## C [Fd-3m, No. 227]
GGA-PBEsol results
cell volume: 44.78 Å³
number of atoms in the cell: 8

## Li5Pt2 [P4/mbm, No. 127]
DFT-LDA results
conventional cell volume (Z = 2): 199.1 Å³

## TaPd2Cu [P4/mmm]
MACE-MPA-0 (machine-learned potential) results
unit cell volume: 60.68 Å³
number of formula units Z: 1

## La2AuN2F [P2/m, No. 10]
r2SCAN meta-GGA results
cell volume (6 atoms): 118.1 Å³

## Tm2Cr3SnGe4 [C2/c, No. 15]
GGA-PBE results
conventional cell volume (40 atoms): 735.2 Å³

## Ag3CuAl2 [P3m1, No. 156]
PET-OMAD-S (machine-learned potential) results
cell volume V: 93.70 Å³
number of formula units Z: 1

## AgSi2Bi2As [Cc]
PET-OMat-S (machine-learned potential) results
volume of the unit cell: 695.1 Å³
number of formula units Z: 4
volume per atom: 28.96 Å³

## PbSiGe2 [P-4m2, No. 115]
DFT-LDA results
conventional cell volume (4 atoms): 100.6 Å³